DFT results

tetragonal Cu₂BiYO₂Se₂ (P4mm, tetragonal) | HSE | calculated band gap: 1.4 eV
monoclinic Sn₄AtI₇ (Cm, monoclinic), using the Pb₄AtI₇ cell parameters | HSE12 | calculated band gap: 2.5 eV
rhombohedral In₂BaSb₂ (R3̄m, rhombohedral) | r²SCAN+rVV10 | states at the Fermi level per eV per atom of its element (Ba 5d): 0.001 | states at the Fermi level per eV per atom of its element (In 5s): 0.002 | states at the Fermi level per eV per atom of its element (In 5p): 0.001 | states at the Fermi level per eV per atom of its element (Sb 5s): 0.001 | states at the Fermi level per eV per atom of its element (Sb 5p): 0.005
orthorhombic Sn₂Ca₅Te₈ (Immm, orthorhombic) | r²SCAN | density: 4.71 g/cm³ | energy above competing phases: 56 meV/atom | cohesive energy: 3.64 eV/atom | states at Fermi level: 0.13 per eV per atom
K3AgCu2Cl8 (C2/m) | r²SCAN+U+rVV10 | calculated least direct gap: 0.48 eV
monoclinic MnS₂O₈ (C2/m, monoclinic), T = 300 K | r²SCAN+U+rVV10 | frequency below which heat is carried in 100 nm grains (50%): 107 cm-1 | frequency below which heat is carried in 100 nm grains (90%): 352 cm-1
monoclinic Zn₂CdSe₃ (Cc, monoclinic), (010) surface plane, 12.3 Å slab | r²SCAN | surface energy: 0.4 J/m²
CrNi7As2Te2 (I4/mmm) | r²SCAN | magnetisation: 0.18 T | spin polarisation at Fermi level: 69 %
AgInI4 (I-4) | r²SCAN+rVV10 | volume: 40 Å³ per atom
orthorhombic Hg₂AgBS₄ (Pmn2₁, orthorhombic), S-on-B antisite defect | r²SCAN with HSE06 band edges (remark: further charges may be stable) | transition level above valence band (+3/+1): 0.49 eV | transition level below conduction band (+3/+1): 1.15 eV | transition level above valence band (+1/0): 0.92 eV | transition level below conduction band (+1/0): 0.73 eV | transition level above valence band (0/-1): 1.05 eV | transition level below conduction band (0/-1): 0.59 eV
tetragonal ordered LaRh₂In₀.₅Ga₁.₅ (P4̄m2, tetragonal) | r²SCAN | field gradient Vzz (La): 2.02 ×10²¹ V/m² | field gradient's asymmetry (La): 0.03 | quadrupole coupling size (La): 10.1 MHz | highest NQR line (La): 2.16 MHz | field gradient Vzz (In): -3.37 ×10²¹ V/m² | field gradient's asymmetry (In): 0.00
tetragonal MnSr₂SbO₆ (I4/m, tetragonal) | r²SCAN+U | energy of formation: -2.5 eV per atom
tetragonal Al₄Ir₅Mo (P4/mmm, tetragonal), neutral Mo vacancy, 40-atom host supercell, chemical potentials taken from the elemental phases | OFR2 (remark: doubtful: it includes the strain energy of another functional's geometry) | defect formation energy: 3.0 eV
orthorhombic Ir₂MoSi₃ (Pmc2₁, orthorhombic) | r²SCAN | colour CIELAB (L*): 70 | colour CIELAB (a*): 1 | colour CIELAB (b*): 1 | colour CIELAB (C*): 2
ScCuAs2 (P4/nmm) | r²SCAN | bulk modulus: 103 GPa
orthorhombic NiPt₂Mg (Cmmm, orthorhombic) | r²SCAN+rVV10 | density of states within about 0.2 eV of the Fermi level: 0.617 states/eV per atom | mean Fermi velocity: 4.708 10⁵ m/s | spin polarisation near the Fermi level: -45.25 % | largest spin moment on one atom: 0.850 μB
monoclinic C₁₄H₁₈Ag₂Cl₄N₂ (C2/m, monoclinic) | HSE06+D3 | calculated smallest direct gap: 1.733 eV
monoclinic Zn₂SeO₇Te (P2₁, monoclinic) | r²SCAN (remark: signs depend on the cell's orientation) | piezoelectric strain coefficient (d14): 3.8 pC/N | piezoelectric strain coefficient (d16): -1.3 pC/N | piezoelectric strain coefficient (d21): 1.7 pC/N | piezoelectric strain coefficient (d22): -15.0 pC/N | piezoelectric strain coefficient (d23): 7.4 pC/N | piezoelectric strain coefficient (d25): -7.9 pC/N
tetragonal Cu₃MnTi₈ (P4/mmm, tetragonal) | r²SCAN | energy of formation: -0.1 eV per atom
KAlPH (P63mc) | DD-RSH-CAM | calculated band gap: 3.5 eV
tetragonal FeMnTaHf (P4mm, tetragonal) | r²SCAN | field gradient Vzz (Fe): -0.64 ×10²¹ V/m² | field gradient's asymmetry (Fe): 0.00
cubic Ba₂PtCmO₆ (Fm3̄m, cubic) | HSE | calculated gap of one spin: 4.15 eV
tetragonal Ca₄Ba₅ (I4/mmm, tetragonal) | r²SCAN | plasma frequency: 1.46 eV | rms Fermi velocity: 2.73 ×10⁵ m/s | resistivity times mean free path: 68.5 ×10⁻¹⁶ Ω m² | lowest plasma frequency: 1.43 eV | highest plasma frequency: 1.47 eV | resistivity times mean free path along best axis: 68.2 ×10⁻¹⁶ Ω m²
rhombohedral ordered MnFe₂Ge₀.₂₅Si₀.₇₅ (R3̄m, rhombohedral) | r²SCAN | energy of formation: -0.1 eV per atom